{"compound": "trigonal Ni6Sc2Si", "space_group": "P-3m1", "method": "PBEsol+DMFT", "largest lasting magnetic moment of any d shell in the paramagnetic regime [μB]": 0.053, "maximum instantaneous local moment of a d shell [μB]": 0.995, "quasi-particle mass in units of the bare band mass": 1.284}
{"compound": "orthorhombic CrAs2", "space_group": "Cmc2_1", "method": "PBEsol+DMFT", "largest lasting magnetic moment of any d shell in the paramagnetic regime [μB]": 0.474, "maximum instantaneous local moment of a d shell [μB]": 2.029, "quasi-particle mass in units of the bare band mass": 1.540}
{"compound": "orthorhombic CuPdTi4", "space_group": "Cmmm", "method": "PBEsol+DMFT", "largest lasting magnetic moment of any d shell in the paramagnetic regime [μB]": 0.112, "maximum instantaneous local moment of a d shell [μB]": 1.671, "quasi-particle mass in units of the bare band mass": 1.161}
{"compound": "TaMo", "space_group": "C2/m", "method": "PBEsol+DMFT", "largest lasting magnetic moment of any d shell in the paramagnetic regime [μB]": 0.053, "maximum instantaneous local moment of a d shell [μB]": 1.733, "quasi-particle mass in units of the bare band mass": 1.041}
{"compound": "tetragonal NiCoBaP2", "space_group": "I-4m2", "system": "(100)-oriented surface, 3.8 Å thick layer", "method": "PBEsol+DMFT", "largest lasting magnetic moment of any d shell in the paramagnetic regime [μB]": 0.413, "maximum instantaneous local moment of a d shell [μB]": 1.409, "quasi-particle mass in units of the bare band mass": 1.444}
{"compound": "trigonal CrRbSe2O8", "space_group": "P-3", "system": "lattice fixed to that of RbCrS2O8", "method": "PBEsol+DMFT", "largest lasting magnetic moment of any d shell in the paramagnetic regime [μB]": 2.918, "maximum instantaneous local moment of a d shell [μB]": 3.059}
{"compound": "cubic AlNiCuMg", "space_group": "F-43m", "method": "PBEsol+DMFT", "largest lasting magnetic moment of any d shell in the paramagnetic regime [μB]": 0.047, "maximum instantaneous local moment of a d shell [μB]": 0.893, "quasi-particle mass in units of the bare band mass": 1.119}
{"compound": "inverse Heusler CoFe2Si", "system": "biaxial ε∥ = +2%, (001) plane", "method": "PBEsol+DMFT", "largest lasting magnetic moment of any d shell in the paramagnetic regime [μB]": 2.396, "maximum instantaneous local moment of a d shell [μB]": 2.644}